DFT results

We ran DFT-r2SCAN on Rb₂Cs₃I₅ [No. 12] and found that its cell volume is 1111 Å³, its number of formula units Z is 2 and its volume per atom is 55.57 Å³.
When trilithium niobate (Li₃NbO₄) [No. 121] is calculated with DFT-HSE06, the conventional cell volume (Z = 2) is 182.0 Å³.
We ran DFT (LDA) on Bi₂Mg₂RbK [No. 99] and found that its unit cell volume is 195.8 Å³, its number of formula units Z is 1 and its volume per atom is 32.63 Å³.
When LaAgMgCa [No. 44] is calculated with DFT-r2SCAN, the unit cell volume is 228.5 Å³, the number of atoms in the cell is 8 and the volume per atom is 28.56 Å³.
When PbGeGa₂F₁₀ [No. 5] is calculated with DFT-PBEsol, the conventional cell volume (Z = 2) is 413.7 Å³.
We ran DFT-HSE06 on Co3CuAl4 [P4/mmm] and found that its volume of the unit cell is 92.74 Å³ and its number of atoms in the cell is 8.
We ran DFT-HSE06 on CuGeNO [No. 26] and found that its unit cell volume is 107.9 Å³, its number of formula units Z is 2 and its volume per atom is 13.49 Å³.
When Nb₂TiCaO₈ [No. 119] is calculated with DFT-PBEsol, the cell volume is 309.6 Å³ and the number of formula units Z is 2.